Simulation summary

GGA-PBEsol gives Ti2Sn2Te3SSe4 (space group P1, #1) a heat of formation of -0.4 eV/atom.
HSE06 + spin-orbit coupling predicts that p-type carriers in KAs4O6Br (space group P6/mmm, #191) has a thermoelectric power at 600 K and a carrier density of 1e+18 cm⁻³ of 697 μV K⁻¹, a thermoelectric power at 600 K and a carrier density of 1e+19 cm⁻³ of 498 μV K⁻¹, a thermoelectric power at 600 K and a carrier density of 1e+20 cm⁻³ of 302 μV K⁻¹ and a thermoelectric power at 600 K and a carrier density of 1e+21 cm⁻³ of 117 μV K⁻¹.
r²SCAN+rVV10 predicts that CuNiS4 (space group C2/c) has a Cu-site Vzz of 1.91 ×10²¹ V/m², a (Vxx − Vyy)/Vzz at the Cu site of 0.90, a magnitude of the Cu quadrupole coupling constant of 10.2 MHz, a highest zero-field quadrupole resonance frequency of the Cu nuclei of 5.73 MHz, a Ni-site Vzz of -12.4 ×10²¹ V/m² and a (Vxx − Vyy)/Vzz at the Ni site of 0.19.
r²SCAN + spin-orbit coupling predicts that CuZn2InSe4 (space group I-42m, #121) (remark: The undoped crystal's own electrons and holes change the coefficient by 10 μV/K or more up to 10¹⁸ per cm³ at 600 K and up to 10¹⁹ at 900 K, and the second set's often at heavier doping and lower temperature too. Those values, of which some even have their sign reversed, hang on the gap, and on giving electrons and holes the same relaxation time. r2SCAN usually makes a gap too narrow. HSE06 gives these bands a gap of 1.37 eV) has an intrinsic Seebeck coefficient along the a axis at 600 K of -428 μV K⁻¹, an intrinsic Seebeck coefficient along the a axis at 900 K of -280 μV K⁻¹, an intrinsic Seebeck coefficient along the c axis at 600 K of -436 μV K⁻¹ and an intrinsic Seebeck coefficient along the c axis at 900 K of -283 μV K⁻¹.
r²SCAN predicts that GaSnTaO6 (space group P-31c, #163) has a Ta-site Vzz of 10.7 ×10²¹ V/m², a (Vxx − Vyy)/Vzz at the Ta site of 0.00, a magnitude of the Ta quadrupole coupling constant of 821 MHz, a highest zero-field quadrupole resonance frequency of the Ta nuclei of 176 MHz, an O-site Vzz of 7.59 ×10²¹ V/m² and a (Vxx − Vyy)/Vzz at the O site of 0.75.
r²SCAN gives V15Al (space group Pm-3m) an avg. Bader vol. (V) of 13.4 Å3 and an avg. Bader vol. (Al) of 15.9 Å3.
r²SCAN predicts that TiW2Si6 (space group C222, #21) has a N(EF) of 0.32 per eV per atom.
r²SCAN+U predicts that Li2MnP2O7 (space group P21/c) has an asymptotic Curie temperature of -0.40 K.
PET-OMAD-S (machine-learned potential) predicts that HfRuIrIn (space group F-43m, #216) has a lowest zone-center optical phonon frequency (negative if imaginary) of 149.3 cm⁻¹.
r²SCAN shifted to the HSE06 gap gives CsBiTeO6 (space group P312, #149) a direct absorption onset at α = 1 μm⁻¹ of 3.63 eV, a computed energy difference ΔE (absorption onset minus band gap) of 0.61 eV, a direct absorption onset at α = 10 μm⁻¹ of 3.92 eV, a direct absorption coefficient at 589 nm of 0.00 per μm and an ideal solar conversion efficiency of a 0.5 micron thick PV cell without phonon-assisted absorption of 1.1 %.
r²SCAN gives silica (SiO2) (space group C222, #21) a powder SHG coefficient of 0.03 pm/V, a largest second-harmonic generation d coefficient for all-parallel polarisations of 0.04 pm/V and a Miller coefficient of 0.034 pm/V.
r²SCAN predicts that lithium sulfate (Li2SO4) (space group Cmcm, #63) has a shear elastic modulus of 34.4 GPa, a Young modulus of 87.1 GPa, a Poisson's ratio (μ) of 0.27, a calculated density of 2.69 g/cm^3, a bulk modulus B of 61.8 GPa and a universal anisotropy index A^U of 0.68. Experimentally, Li2SO4 (P21/c) has a density of 2221 kg/m³. Experimentally, Li2SO4 (fcc, Fm-3m) has a bulk modulus of 19.7 GPa (single crystal, 920 K, calculated from measured elastic constants, Brillouin scattering).
r²SCAN predicts that V6AuSi (space group Pm-3, #200) has a magnetic moment per atom of 0.4 μB per atom.
r²SCAN predicts that Ti4Nb3Al (space group Im-3m, #229) has a heat of formation of -0.1 eV/atom.
HSE gives Ti2O3F (space group Pmn2_1, #31) a computed band gap in one spin channel of 4.40 eV.
r²SCAN+U gives SrCaNp2O8 (space group C2/m, #12) a 6d-projected electron count per Np site in the occupied bands of 1.6, a neptunium 6d band centre (filled states only, valence band top at zero) of -4.03 eV, a 5f-projected electron count per Np site in the occupied bands of 3.6, a neptunium 5f band centre (filled states only, valence band top at zero) of -1.95 eV, a 2p-projected electron count per O site in the occupied bands of 4.7 and an oxygen 2p band centre (filled states only, valence band top at zero) of -2.79 eV.
r²SCAN+rVV10 gives Cs2TaBr5Cl (space group I4mm, #107) a formation energy relative to the convex hull of 0.0 meV per atom, a cohesive energy per atom of 3.72 eV/atom, a calculated density of 4.86 g/cm^3 and a heat of formation with spin-orbit effects included of -1.647 eV/atom.
r²SCAN+U gives NiOs2O6 (space group R3, #146) a bulk elastic modulus of 178 GPa.
r²SCAN+U gives CaCr2F10 (space group C2) a magnetic moment per atom of 0.0 μB per atom.
HSE06 + spin-orbit coupling predicts that Ca3Al2Ge2 (space group Immm, #71) has an intrinsic Seebeck coefficient along the a axis at 300 K of -5 μV K⁻¹, an intrinsic Seebeck coefficient along the a axis at 600 K of -11 μV K⁻¹, an intrinsic Seebeck coefficient along the a axis at 900 K of -16 μV K⁻¹ and a thermopower S (undoped, b direction, 900 K) of 12 μV K⁻¹.
r²SCAN+rVV10 gives bismuth antimonide (BiSb) (space group R3m, #160) a calculated density of 8.28 g/cm^3, an energy above the lowest-energy combination of other phases of -8 meV per atom and a cohesive energy per atom of 2.69 eV/atom. As measured, BiSb (R-3m) has a density of 8.392 g/cm³ (284.15 K, specific gravity of Bi-Sb alloy).
r²SCAN gives Sc6MgRh5 (space group Immm, #71) an elastic modulus c11 of 191 GPa, an elastic modulus c12 of 97.0 GPa, an elastic modulus c13 of 90.2 GPa, an elastic modulus c22 of 188 GPa, an elastic modulus c23 of 92.2 GPa and an elastic modulus c33 of 198 GPa.
r²SCAN with HSE06 band edges gives N_P in γ-manganese tetraphosphide (on the 4a site, fractional coordinates 0.29, 0.06, 0.52) a zero-phonon line energy E_ZPL for capture of a hole by the defect with charge -1 of 1.22 eV, a relaxation energy E_rel (hole capture, initial charge -1) of 0.37 eV, a mean phonon energy Eph for capture of a hole by the -1 charge state of 37 meV, a lower bound on the electron–phonon coupling strength (Huang–Rhys S) for hole capture at defect charge -1 of 10.0, a classical barrier for nonradiative hole capture in charge state -1 of 0.49 eV and an emission peak energy for radiative hole capture in charge state -1 of 0.85 eV.
r²SCAN+rVV10 predicts that non-crystalline In19As28Te53 (remark: a learned potential made the glass) has a mass density (ρ) of 5.485 g/cm^3, a Young modulus of 21.883 GPa, an average number of nearest neighbors per atom of 2.960, an average bond distance of 2.756 Å and an E_form of -0.081 eV/atom.
r²SCAN gives Y2Co2SnC (space group Immm) a heat of formation of -0.4 eV/atom.
r²SCAN with HSE06 band edges predicts that Al_Zn in BaZnGaF7 (space group P2_1/c, #14) has an unpaired electron count at charge +1 of 0.00, an unpaired electron count at charge 0 of 1 and an unpaired electron count at charge -1 of 0.00.
r²SCAN+rVV10 predicts that Y6Bi2SbTe3 (space group C2/m, #12) has an avg. Bader vol. (Y) of 17.3 Å3, an avg. Bader vol. (Bi) of 43.3 Å3, an avg. Bader vol. (Sb) of 42.1 Å3 and an avg. Bader vol. (Te) of 41.9 Å3.
r²SCAN predicts that Y4IrInGe4 (space group C2/m, #12) has a volume of 21 Å³ per atom.
r²SCAN+U shifted to the HSE06 gap predicts that Gd5V2O12 (space group C2, #5) has a refractive index nc at 589 nm of 2.11, a n (E ∥ b, λ = 589 nm) of 2.20 and a refractive index along a* (λ = 589 nm) of 2.28.
r²SCAN gives RbBa2SiO4F (space group I4/mcm, #140) an energy above the lowest-energy combination of other phases of 37 meV per atom.
r²SCAN+rVV10 gives Rb3Y2ScSe6 (space group C2/m, #12) a volume of 29 Å³ per atom.
r²SCAN gives TiRu2In (space group Fm-3m) a calculated density of 9.833 g/cm^3, a mean nearest-neighbour distance of 2.715 Å, a lattice parameter along the a axis of 6.270 Å and a mean bond length between the Ti site and its 8 nearest neighbours of 2.715 Å.